DFT results

Task: estimate the r2SCAN meta-GGA result for Zn2SiO4 phase IV.
Answer: B0 121 GPa

Q: What does r2SCAN meta-GGA give for La4ZnGa3 (I4/mmm)?
A: The B0 is 54 GPa.